SrPuO5 (space group C2/c) by DFT-r2SCAN => formation enthalpy -2.39 eV atom⁻¹
Ac3Ga2RhO9 (space group P-3m1) by DFT-r2SCAN => electron effective mass m* 0.67 m₀
SrAgF5 (space group C2/c) by DFT-r2SCAN => spacing between the uppermost valence band and the next one of like spin 0.06 eV
mullite-type YMn2O5 by DFT-HSE06 => magnetic moment 0.00 Bohr magnetons per atom
ZrTiPt2Sn2 (space group Pm) by DFT-r2SCAN => electron effective mass perpendicular to the ab plane 1.2 m₀, electron effective mass along b 1.3 m₀, electron effective mass along [100] 1.3 m₀
Mn3Ta2O8 (space group I41/a) by r2SCAN+U shifted to the HSE06 gap => direct-transition absorption onset at α = 1 × 10⁴ cm⁻¹ 3.88 eV, theoretical E_onset − Eg 0.03 eV, direct-transition absorption onset at α = 10 × 10⁴ cm⁻¹ 4.32 eV, direct absorption coefficient at 589 nm 0.00 per μm, η_max of an ideal 0.5 μm thick solar cell (direct transitions only) 0.1 %
CoIrGeSi3 (space group Cm) by optB88-vdW => DOS near EF (about ±0.4 eV) 0.345 states/eV per atom
Nb4MoMn5 (space group P4/mmm) by DFT-r2SCAN => CIE 1976 lightness 81, color coordinate a* 0.00, b* 0.00, chroma C* 0.00